Zn3Au8 (space group C2/m) was studied in r2SCAN meta-GGA, where its volume of the unit cell (Z = 2) equals 365.5 Å³. Within SevenNet-l3i5 (machine-learned potential), Y3GaN4 (space group P-43m) is found to have a volume of the unit cell (8 atoms) of 134.1 Å³ and a volume per atom of 16.77 Å³. In6AlAs2Bi5 (space group Cm) was studied in DFT (PBEsol), where its volume of the unit cell equals 943.8 Å³ and its number of formula units Z equals 2. BaAlSn3 (space group Cm) was studied in r2SCAN meta-GGA, where its volume of the unit cell (20 atoms) equals 626.6 Å³.